Simulation summary

rhombohedral Ba₂LaNbO₆ (space group R-3) by r²SCAN → conventional cell volume (hexagonal axes) 485.9 Å³, number of atoms in the cell 30, volume per atom 16.20 Å³